YZrPb in P4/nmm was studied in GAM, where its volume of the unit cell equals 166.2 Å³ and its number of atoms in the cell equals 6.
Li2H6PtO6 in P-3 was studied in rev-vdW-DF2, where its volume of the conventional unit cell equals 110.8 Å³ and its number of formula units Z equals 1.
Within r²SCAN+rVV10, SrAg8Al4 in I4/mmm is found to have a volume of the conventional unit cell of 465.7 Å³, a number of formula units Z of 2 and a volume per atom of 17.91 Å³.
Sc6InGaAl4N12 in Cm was studied in GGA-PBEsol (remark: doubtful: it relaxed to a cell whose proportions differ from the given one's by over 8%), where its unit-cell volume (Z = 2) equals 610.8 Å³.
Hf2GeSiO8 in I-4 was studied in SevenNet-l3i5+D3(BJ) (machine-learned potential), where its volume of the conventional unit cell equals 241.5 Å³ and its number of formula units Z equals 2.
LaGaAl2 in Amm2 was studied in r²SCAN, where its volume of the unit cell equals 353.6 Å³ and its number of atoms in the cell equals 16.
Within HSE06+D3, PdCrSe3 in P2/m is found to have a unit cell volume of 193.6 Å³, a number of atoms in the cell of 10 and a volume per atom of 19.36 Å³.
MgSeO3 in Pnma was studied in r²SCAN, where its cell volume V (Z = 4) equals 227.6 Å³.
Within TPSS, NaCu3O2 in R-3m is found to have a unit-cell volume (hexagonal axes) of 267.0 Å³, a number of formula units Z of 3 and a volume per atom of 14.83 Å³.
Pd15Ga4Bi in P4/mmm was studied in r²SCAN, where its conventional cell volume (Z = 1) equals 303.2 Å³.
Within r²SCAN, Au2RuO5 in Imma is found to have a unit-cell volume of 457.9 Å³ and a number of formula units Z of 4.
orthorhombic NiGe in Pnma was studied in GGA-PBE, where its conventional cell volume equals 110.2 Å³ and its number of formula units Z equals 4.